Calculated properties

[r²SCAN+U] BeV2O6 (I4/mmm, tetragonal): cell volume V = 817.2 Å³, number of atoms in the cell = 36
[MACE-MPA-0 (machine-learned potential)] ScTaCo4Ga2 (P-6m2, hexagonal): volume of the unit cell (8 atoms) = 112.1 Å³, volume per atom = 14.01 Å³
[r2SCAN] Mg4SSe2Te (P-4m2, tetragonal): unit cell volume = 215.2 Å³, number of atoms in the cell = 8, volume per atom = 26.90 Å³
[r2SCAN] CuIn2S4 (Fd-3m, cubic): unit cell volume = 1164 Å³, number of formula units Z = 8
[PBEsol] Hf2Zn2Ga (Cmmm, orthorhombic): unit cell volume (10 atoms) = 167.0 Å³
[r2SCAN] Mg5ZrTa2N8 (P-1, triclinic): unit cell volume = 169.9 Å³, number of atoms in the cell = 16
[r2SCAN] K3MnCr2S6 (C2/m): unit cell volume = 496.6 Å³, number of atoms in the cell = 24
[r²SCAN+U] FeAs2O6 (C2/m): volume of the unit cell = 183.2 Å³, number of formula units Z = 2